First-principles data

r²SCAN predicts that ZrFeP [P-62m, no. 189] has a heat of formation of -1.0 eV/atom.

r2SCAN+rVV10 predicts that C29H28O4 [I-4, no. 82] has a c-axis hole mass m_h,c of 5.0 m_e.

LDA gives Co5Pd2Ni [R3m, no. 160] a D(E) averaged from about 0.4 eV below to about 0.4 eV above E_F of 1.184 states/eV per atom, a spin polarisation near the Fermi level of -55.86 % and a maximum spin magnetic moment on a single atom of 1.697 μB.

r2SCAN with HSE06 band edges predicts that a V(Rb) center in RbZn(HSeO3)2Cl [P2/c, no. 13] (in the growth environment that most promotes this defect) (remark: further charges may be stable) has a formation energy at the VBM for charge state 0 of 2.12 eV and a formation energy at the VBM for charge state -1 of 3.40 eV.